Calculated properties

Compound & Symmetry & Method & RPA exfoliation energy [meV/Å²] \\
\hline
Sn₂GeF₈ & C2/m & the RPA on parting layers (on PBEsol's orbitals, with r2SCAN+rVV10's spacing and relaxation) & 8.5 \\